First-principles data

With rev-vdW-DF2, we obtain for Nb6Si3S3TeSe2 [P31m] a volume of the unit cell (Z = 1) of 300.9 Å³. With r²SCAN, we obtain for Tl$_2$O [R$\bar{3}$m, no. 166] a volume of the unit cell (hexagonal axes) of 428.2 Å³ and a number of atoms in the cell of 18. With r2SCAN+U, we obtain for CoScAc2O6 [Fm-3m] a volume of the unit cell (Z = 4) of 498.0 Å³ and a volume per atom of 12.45 Å³. Calculations on ordered HgTe$_{0.5}$S$_{0.25}$Se$_{0.25}$ [Cm, no. 8] with Stillinger-Weber (force field) yield a volume of the unit cell (16 atoms) of 478.3 Å³ and a volume per atom of 29.90 Å³.